compound, space group, theory, result
KNa2Au3SbAs, R3m, PBEsol+D3, "conventional cell volume (hexagonal axes, 24 atoms) 572.3 Å³"
Sr7P2N8, No. 64, r2SCAN, unit-cell volume 1178 Å³; number of atoms in the cell 68
SnU3Na3S8, No. 166, r2SCAN, volume of the unit cell (hexagonal axes) 1125 Å³; number of formula units Z 3
YMg5, No. 123, LDA, cell volume V 136.8 Å³; number of atoms in the cell 6
Fe3Hf2Si, No. 194, r2SCAN, unit cell volume (Z = 2) 169.9 Å³
LaYSb2Te2, No. 99, MACE-MPA-0 (machine-learned potential), cell volume V (6 atoms) 181.3 Å³
Ag3CuTeS, P21, HSE06+D3, conventional cell volume (24 atoms) 453.6 Å³
LiSbB2O6, No. 176, PBEsol, cell volume V (20 atoms) 202.2 Å³